| formula | symmetry | case | functional | maximum PM-phase persistent d-shell moment [Bohr magnetons] | largest instantaneous d-shell magnetic moment [Bohr magnetons] | mass enhancement m*/m |
|---|---|---|---|---|---|---|
| Ir3Cr | Pm-3m, No. 221 | +1.5% uniaxial deformation along [111], cell otherwise fixed | PBEsol+DMFT | 1.174 | 2.353 | 1.875 |